DFT results

When CdIn2SnP4 [I-42m] is calculated with r²SCAN, the ionisation energy of a hydrogen-like donor is 6.0 meV, the effective donor Bohr radius aD is 91.5 Å and the total (electronic + ionic) dielectric constant ε0 for screening of a point charge is 13.0.